First-principles data

## orthorhombic Nd3NiGa10 (space group Pmmm)
r²SCAN results
Fermi-level DOS projected onto Nd 5d orbitals (per eV per Nd atom): 0.50
Fermi-level DOS projected onto Ni 3d orbitals (per eV per Ni atom): 0.20
Fermi-level DOS projected onto Ga 4s orbitals (per eV per Ga atom): 0.020
Fermi-level DOS projected onto Ga 4p orbitals (per eV per Ga atom): 0.14

## monoclinic Sr6Au3P (space group P2_1/c)
r²SCAN results
Fermi-level DOS projected onto Sr 4d orbitals (per eV per Sr atom): 0.51
Fermi-level DOS projected onto Au 5d orbitals (per eV per Au atom): 0.021
Fermi-level DOS projected onto P 3p orbitals (per eV per P atom): 0.33

## orthorhombic La4GaSbO (space group Cmcm)
r2SCAN+rVV10 results
Fermi-level DOS projected onto O 2p orbitals (per eV per O atom): 0.052